MACE-MPA-0 (machine-learned potential) gives SnGeO4 (space group I41/a) a unit cell volume of 257.3 Å³ and a number of atoms in the cell of 24.

r²SCAN gives Hf3V2Ga6 (space group Pmmn) a unit cell volume (22 atoms) of 367.4 Å³.

GGA-PBEsol predicts that Sn2SeTe (space group #12) has a unit cell volume of 454.6 Å³ and a number of atoms in the cell of 16.

r²SCAN predicts that Ti2NbV (space group Fm-3m) has a unit cell volume of 270.6 Å³ and a number of atoms in the cell of 16.

PET-OMAD-S (machine-learned potential) predicts that Al8P7As (space group Cm) has a unit cell volume of 682.1 Å³ and a number of atoms in the cell of 32.

GGA-PBEsol predicts that Si4CGe3 (space group #38) has a unit cell volume (16 atoms) of 292.4 Å³.

PBE+rVV10L gives lithium gallate (LiGaO2) (space group #123) a unit cell volume (4 atoms) of 34.37 Å³.

GGA-PBE gives HfTiSi2 (space group #26) a unit cell volume of 129.1 Å³, a number of formula units Z of 2 and a volume per atom of 16.13 Å³.

MS-PBEl predicts that SrZn5 (space group #216) has a unit cell volume (24 atoms) of 457.2 Å³.

PET-OMat-S (machine-learned potential) gives SrPdNiGa5 (space group #44) a unit cell volume (Z = 2) of 297.5 Å³ and a volume per atom of 18.60 Å³.

r2SCAN+D4 gives ScTe3 (space group #164) a unit cell volume (Z = 2) of 250.5 Å³.

HSE gives CsCu2F3 (space group Immm) a unit cell volume of 214.2 Å³, a number of formula units Z of 2 and a volume per atom of 17.85 Å³.

r2SCAN+U gives K2MnI4 (space group I-42m) a unit cell volume (Z = 2) of 835.5 Å³ and a volume per atom of 59.68 Å³.

PET-MAD-S 1.6 (machine-learned potential) gives rock-salt lutetium monosulfide (space group #225) a unit cell volume (8 atoms) of 155.1 Å³.

r2SCAN+rVV10 gives TlGaTe2 (space group I4/mcm) a unit cell volume of 489.9 Å³ and a number of atoms in the cell of 16.

GGA-PBEsol gives silver indium selenide (AgInSe2) (space group #31) a unit cell volume (Z = 2) of 220.4 Å³.